Hf$_{4}$CN$_{3}$ in Pm$\bar{3}$m, cubic
functional: r²SCAN
ħω_p (intraband, unscreened): 7.54 eV
lowest-energy plasmon: 2.89 eV
transparency bandwidth above the plasmon resonance: 0.00 eV
plasmonic FOM (−Re ε/Im ε) at 633 nm: 3.9
solar absorptance α$_{s}$ (opaque): 19 %
daylight transmission at 10 nm thickness: 67 %

CaY$_{2}$Cu in P4/mmm, tetragonal
functional: r²SCAN
density of states at the Fermi energy: 0.87 per eV per atom

CoIr2Al3 in P4/mmm
functional: r²SCAN
net magnetic moment μ: 0.00 μ_B/atom

Ba$_{2}$MnZrO$_{6}$ in Fm$\bar{3}$m, cubic, at 300 K
functional: r2SCAN+U
Λ$_{median}$ of heat-carrying phonons: 78 nm
median speed of heat-carrying phonons: 3.4 km s⁻¹
median lifetime of heat-carrying phonons: 19 ps

chalcopyrite ZnSiAs$_{2}$ in I$\bar{4}$2d, tetragonal, arsenic self-interstitial
functional: HSE06
ε(+1/0) − E$_{v}$: 0.90 eV
E$_{c}$ − ε(+1/0): 0.86 eV
ε(0/-1) − E$_{v}$: 1.11 eV
E$_{c}$ − ε(0/-1): 0.66 eV

Sc3FeRu2Si3 in Amm2
functional: PET-OMat-S (machine-learned potential)
volume per atom: 15.3 Å^3/atom

NaNb$_{13}$O$_{33}$ in C2/m, monoclinic
functional: r2SCAN shifted to the HSE06 gap
static index of refraction (electronic only): 2.15
electronic contribution to the dielectric constant: 4.61
index of refraction n for 589 nm light: 2.22
zero-frequency electronic birefringence Δn(0): 0.078
double refraction for 589 nm light: 0.091
Abbe number (ν$_{d}$): 21

Ba$_{2}$Ir$_{2}$Zn in R$\bar{3}$m, rhombohedral
functional: GGA-PBEsol
remark: without LO-TO splitting
maximum zone-center phonon frequency (no LO-TO splitting): 233 1/cm

Cs$_{2}$KBi in P6$_{3}$/mmc, hexagonal, temperature: 600, bands: hse06, carriers: holes, doping: 19
functional: AMSET without the carriers' screening of phonons (r2SCAN's bands fitted to HSE06's, with spin-orbit coupling)
Seebeck coefficient calculated with AMSET at 600 K and a hole concentration of 10¹⁹ cm⁻³: -278 uV/K
peak thermoelectric power factor (PF) for holes calculated with AMSET at 600 K: 1.7 μW/(cm K²)
AMSET best-axis power factor S²σ at optimal hole doping at 600 K: 2.3 μW/(cm K²)
ratio of the maximum p-type power factor along the best axis to the worst-axis power factor at the same carrier concentration (AMSET, 600 K): 1.6
peak p-type ZT at 600 K with an assumed lattice thermal conductivity: 0.10

La$_{2}$Ga$_{3}$Ge in Pmm2, orthorhombic
functional: HSE06
E$_{f}$: -0.86 eV/atom

Nb$_{5}$Si$_{3}$ in I4/mcm, tetragonal, (101) slab
functional: r²SCAN
surface formation energy: 2.67 J m-2

BaBi$_{5}$ in Immm, orthorhombic
functional: r2SCAN+rVV10
elastic stiffness C44: 5.9 GPa
elastic stiffness C55: 26.0 GPa
elastic stiffness C66: 3.3 GPa

SrRu$_{2}$Si$_{2}$ in Fddd, orthorhombic
functional: r²SCAN
CIELAB lightness L*: 71
color coordinate a*: 1
CIELAB b*: -2
colour coordinate C* (CIELAB): 2

Al2GeBr8 in C2/m
functional: HSE06
theoretical E$_{g}$ (direct): 4.40 eV
theoretical energy gap including spin-orbit interaction: 4.19 eV

BaNiO2 in Cmcm
functional: r2SCAN+U
elastic stiffness C44: 24.7 GPa
elastic stiffness C55: 9.8 GPa
elastic stiffness C66: 40.6 GPa

Au$_{2}$Te$_{2}$Se in C2/m, monoclinic
functional: optB88-vdW
elastic-constant Debye temperature T$_{D}$: 183.4 K

Ca6AgAu3 in P21/m
functional: r²SCAN
E$_{f}$: -0.56 eV/atom

HgC$_{4}$N$_{2}$H$_{4}$Cl$_{2}$ in Imma, orthorhombic
functional: r2SCAN+rVV10
theoretical minimum direct band gap with spin-orbit coupling: 2.56 eV

Al$_{2}$Se$_{2}$S in Cm, monoclinic
functional: r2SCAN+D3(BJ)
min. optical phonon freq. at Γ (imag. as negative): 57.58 1/cm

stannite Cu$_{2}$ZnSiTe$_{4}$, temperature: 300
functional: Boltzmann equation in the hybrid HSE06
average lattice thermal conductivity at 300 K from the Boltzmann transport equation (HSE06): 7.20 W/m-K
lowest directional lattice thermal conductivity at 300 K from the Boltzmann transport equation with HSE06: 6.10 W/m-K
highest-to-lowest directional ratio of lattice thermal conductivity κ$_{l}$ at 300 K obtained by solving the BTE with HSE06: 1.27
mean relative phonon linewidth at 300 K (BTE, HSE06): 1.10 %
off-diagonal share of the lattice thermal conductivity at 300 K in an HSE06 BTE calculation: 1.00 %

TiSnO$_{4}$ in Cm, monoclinic
functional: r²SCAN
elastic stiffness C11: 349 GPa
elastic stiffness C12: 95.1 GPa
elastic stiffness C13: 149 GPa
elastic stiffness C22: 441 GPa
elastic stiffness C23: 106 GPa
elastic stiffness C33: 351 GPa

C$_{7}$H$_{4}$CdN$_{4}$O$_{3}$ in P2$_{1}$/c, monoclinic
functional: r2SCAN+rVV10 shifted to the HSE06 gap
static index of refraction (electronic only): 1.82
electronic contribution to the dielectric constant: 3.30
index of refraction n for 589 nm light: 1.87
zero-frequency electronic birefringence Δn(0): 0.387
double refraction for 589 nm light: 0.437
Abbe number (ν$_{d}$): 23

K$_{2}$UAs$_{2}$Se$_{6}$ in P$\bar{1}$, triclinic
functional: r2SCAN+rVV10
volume per atom: 30.5 Å^3/atom

RbCaMnCl$_{5}$ in C2/c, monoclinic
functional: r2SCAN+U+rVV10
Mn magnetic moment: 4.35 μ_B

BiSn4Te2Se in P2/m
functional: r2SCAN+rVV10
centroid of the occupied Se 4p PDOS (E$_{F}$ = 0): -3.18 eV

MgCoSb in R-3m
functional: r2SCAN+SOC
local orbital moment on Co for spin quantisation along the a axis: 0.079 μ_B

Ca$_{2}$Fe$_{2}$O$_{5}$ in Pnma, orthorhombic
functional: PBE+D3
shear modulus (isotropic average): 49.5 GPa
effective isotropic Young modulus Y: 131 GPa
isotropic Poisson's ratio: 0.326
second-order elastic constant C$_{11}$: 185 GPa
second-order elastic constant C$_{12}$: 92.1 GPa
second-order elastic constant C$_{13}$: 88.9 GPa

CaLaRh$_{2}$Ga$_{4}$ in Amm2, orthorhombic
functional: r²SCAN
minimum Rh–Ga interatomic distance: 2.53 angstrom
minimum La–Rh interatomic distance: 2.75 angstrom
minimum Ca–Rh interatomic distance: 2.83 angstrom

Na$_{3}$Tm$_{2}$ScO$_{6}$ in C2/m, monoclinic
functional: r²SCAN
E$_{f}$: -3.13 eV/atom

CsAtCl$_{2}$ in R$\bar{3}$m, rhombohedral
functional: r2SCAN+rVV10
electron DOS effective mass: 2.1 m_0
effective conduction band density of states (300 K): 7.5e+19 cm^-3
splitting between the lowest and second-lowest conduction bands: 3.25 eV
effective mass of holes: 1.4 m_0
hole density-of-states effective mass: 3.4 m_0
N$_{V}$ (300 K): 1.5e+20 cm^-3

SrAuO$_{2}$ in C2/m, monoclinic, -1.5% uniaxial strain along [010]
functional: mBJ
theoretical E$_{g}$ (direct): 2.391 eV

amorphous Zr55Ti25Hf20 oxide
functional: r2SCAN+rVV10
remark: a learned potential made the glass
specific heat capacity in the harmonic approximation at 100 K: 0.164 kJ/(kg K)
specific heat capacity in the harmonic approximation at 150 K: 0.260 kJ/(kg K)
specific heat capacity in the harmonic approximation at 200 K: 0.335 kJ/(kg K)
specific heat capacity in the harmonic approximation at 250 K: 0.391 kJ/(kg K)
specific heat capacity in the harmonic approximation at 300 K: 0.432 kJ/(kg K)
specific heat capacity in the harmonic approximation at 400 K: 0.484 kJ/(kg K)